1. Na2MnCl4 in #55, temperature: 300 K: r2SCAN+U 50% quantile of the κL-weighted phonon frequency distribution 50 cm⁻¹, 90% quantile of the κL-weighted phonon frequency distribution 165 cm⁻¹
2. Ruddlesden–Popper K2NiF4, temperature: 300 K: r2SCAN+U 50% quantile of the κL-weighted phonon frequency distribution 63 cm⁻¹, 90% quantile of the κL-weighted phonon frequency distribution 247 cm⁻¹
3. Au7P10I in #162, temperature: 300 K: DFT-r2SCAN 50% quantile of the κL-weighted phonon frequency distribution 54 cm⁻¹, 90% quantile of the κL-weighted phonon frequency distribution 223 cm⁻¹
4. Cs8Ta6O19 in I4/m, at 600 K: DFT-r2SCAN 50% quantile of the κL-weighted phonon frequency distribution 23 cm⁻¹, 90% quantile of the κL-weighted phonon frequency distribution 403 cm⁻¹
5. ZnPtTeO6 in P42nm, at 300 K: DFT-r2SCAN 50% quantile of the κL-weighted phonon frequency distribution 82 cm⁻¹, 90% quantile of the κL-weighted phonon frequency distribution 176 cm⁻¹
6. SnVS3 in #62, temperature: 300 K: r2SCAN+rVV10 50% quantile of the κL-weighted phonon frequency distribution 42 cm⁻¹, 90% quantile of the κL-weighted phonon frequency distribution 130 cm⁻¹
7. TlBiTe2 in #166, temperature: 300 K: r2SCAN+rVV10 50% quantile of the κL-weighted phonon frequency distribution 29 cm⁻¹, 90% quantile of the κL-weighted phonon frequency distribution 85 cm⁻¹
8. ZnSnF6 in #148, temperature: 600 K: DFT-r2SCAN 50% quantile of the κL-weighted phonon frequency distribution 60 cm⁻¹, 90% quantile of the κL-weighted phonon frequency distribution 156 cm⁻¹